1. Mo4WNb(100) surface in #35, film thickness 7.9 Å: r²SCAN surface energy γ 3.48 J/m^2
2. NiFe3Zr2(110) surface in #215: r²SCAN surface energy γ 2.33 J/m^2
3. Mg2Pd4Ga3 in C2/m, (010) surface, ending in Mg2Pd4Ga3 over Mg2Pd4Ga3: r²SCAN surface energy γ 1.00 J/m^2
4. ZnNiCa(30-31) surface in #189, NM calculation: r²SCAN (remark: perhaps lowered by a distortion) surface energy γ 0.81 J/m^2
5. InCaBr3(010) surface in #63: r²SCAN surface energy γ 0.11 J/m^2
6. BaCaCdAsBi(100) surface in #36, film thickness 6.8 Å: SG4 (remark: doubtful: it includes the strain energy of another functional's geometry) surface energy γ 0.71 J/m^2
7. NiLaGe3(110) surface in #107, NM calculation: r²SCAN surface energy γ 1.05 J/m^2
8. ordered Mg0.5Hg0.5Te(100) surface in #122: r2SCAN+rVV10 surface energy γ 0.37 J/m^2
9. TlNa4I5(010) surface in #71, film thickness 13.2 Å: r2SCAN+SOC (remark: doubtful: it includes the strain energy of another functional's geometry) surface energy γ 0.10 J/m^2
10. LuVO3 in Pnma, (100) surface, ending in 2 O over Lu: r2SCAN+U surface energy γ 1.60 J/m^2
11. Ru2BaP2(001) surface in #139, terminated by a half layer of Ba, with P beneath: r²SCAN surface energy γ 0.78 J/m^2
12. MoSi2-type PdZr2(103) surface, PdZr2-terminated, with PdZr2 beneath: r²SCAN surface energy γ 1.61 J/m^2
13. La3GeTe2(001) surface in #139: r2SCAN+rVV10 surface energy γ 0.45 J/m^2
14. Mg4As2Te(211) surface in #227: r²SCAN surface energy γ 0.74 J/m^2
15. TlHgSe in P21/c, (100) surface: r²SCAN surface energy γ 0.09 J/m^2
16. V5Ge3(10-11) surface in #193, terminated by a half layer of V, with Ge, V, VGe, V, Ge, 2 V and Ge beneath: r²SCAN surface energy γ 1.94 J/m^2
17. YMg2(001) surface in #141, film thickness 6.9 Å: HSE (remark: doubtful: it includes the strain energy of another functional's geometry) surface energy γ 0.83 J/m^2
18. NaVO3 in Cc, (31-2) surface: r2SCAN+rVV10 surface energy γ 0.68 J/m^2
19. stannite Cu2CdSnSe4 in I-42m, (001) surface: r²SCAN surface energy γ 0.27 J/m^2
20. half-Heusler NiScSb(210) surface, NM calculation: r²SCAN surface energy γ 1.62 J/m^2
21. FeMgF4(010) surface in #65, F-terminated, with MgFeF2 beneath: r2SCAN+U surface energy γ 0.73 J/m^2
22. Pd2Au6Al in C2/m, (100) surface, 7.0 Å film: r²SCAN surface energy γ 0.96 J/m^2
23. ordered BeSn0.5Si0.5P2(100) surface in #82, film thickness 10.5 Å: SCAN+rVV10 (remark: doubtful: it includes the strain energy of another functional's geometry) surface energy γ 1.35 J/m^2
24. Cu3Ti2Si(10-10) surface in #194, film thickness 12.6 Å: GGA-PBEsol surface energy γ 2.11 J/m^2